Calculated properties

With r2SCAN with HSE06 band edges, we obtain for a missing oxygen atom in SrTe3O8 (space group P4_2/m) (on the crystallographic 8k site with (x, y, z) = (0.19, 0.59, 0.19)) (remark: further charges may be stable) a luminescence band width at 300 K for capture of an electron by the defect with charge +2 of 0.66 eV. Calculations on Cs2PtBr4Cl2 (space group I4/mmm) with r2SCAN+rVV10 yield an effective hole mass parallel to the ab plane of 0.84 m₀. With r²SCAN, we obtain for the (120) surface of LiVN2 (space group Pna21) a specific surface energy of 1.47 J/m². Calculations on Sc4Fe2Ga5 (space group P2/m) with r²SCAN yield an atomic volume of 17.6 Å³/atom. Calculations on Y4NiCu3 (space group Pmm2) with r²SCAN yield an unscreened Drude plasma energy of 3.64 eV, a lowest bare plasma energy over all polarisations of 2.72 eV, a lowest plasmon excitation energy of 12.44 eV, a plasmonic quality factor −ε_1/ε_2 at 633 nm of 0.45, a fraction of incident sunlight absorbed by an opaque specimen of 38 % and a T_vis of a 10 nm film of 33 %. Calculations on MgAg3 (space group Pmmm) with SevenNet-0 (machine-learned potential) yield a wavenumber of the lowest-lying optical phonon at the Brillouin zone centre (negative if imaginary) of 72.06 cm^-1. Calculations on GaRhSe3 (space group P21/m) with r2SCAN+rVV10 yield an E_exf of 18.4 meV Å⁻², an exfoliation energy of 44 meV atom⁻¹, an ionisation energy of the monolayer of 5.80 eV and an electron affinity of the monolayer of 4.74 eV. With rev-vdW-DF2, we obtain for AlSiTe (space group R-3m) (remark: without LO-TO splitting) a highest Γ-point phonon frequency of 472 cm^-1.